According to r2SCAN, of the electrons alone, at long wavelengths, monoclinic P2Te4O13 (space group P2_1/c) has an optical birefringence of 0.040 and a refractive index n of 2.013.
According to HSE06@PBE, a sheet of As4S3Se3 has a calculated E_gap of 1.48 eV.
At the r2SCAN+D3 level, beta-ZrNCl shows an E_exf of 17.2 meV Å⁻².
At the DFT-r2SCAN level, cubic Zr3Cu3Sb4 (space group I-43d) shows a formation enthalpy of -0.31 eV atom⁻¹.